Computed values

1. Ce4MoO10 in R-3m: r2SCAN+U oxygen 2p occupation number per atom 4.7, barycentre of the filled part of the O 2p band referenced to the valence band edge E$_v$ -3.03 eV
2. Sc2InO in R-3m: HISS D(E) averaged from about 0.2 eV below to about 0.2 eV above E$_F$ 0.237 states/eV per atom, mean magnitude of the group velocity on the Fermi surface 6.272 10⁵ m/s